According to HSE06, rhombohedral GaInCu2O4 (R-3m, rhombohedral) ((2+2) SL) has a formation energy of -1.27 eV/atom.
According to r2SCAN, rhombohedral KZn2BO3Cl2 (R32, rhombohedral) has an electron density of states mass of 0.51 m_e, an effective density of conduction states at 300 K of 9e+18 per cm³, a distance to the next conduction band of 2.50 eV, a hole mass of 2.2 m_e, a hole density of states mass of 5.8 m_e and an effective density of valence states at 300 K of 3.5e+20 per cm³.